First-principles data

We ran r2SCAN on orthorhombic MoFe2Ge3 (space group Pmc21, orthorhombic) and found that its cell volume (12 atoms) is 174.8 Å³.
When α-quartz SiO2 (space group P3221) is calculated with BKS (force field), the unit cell volume (Z = 3) is 114.5 Å³.